* BaBi₃ [Pm-3m]: r2SCAN+rVV10, from the Fermi surface directionally averaged Drude plasma energy 6.40 eV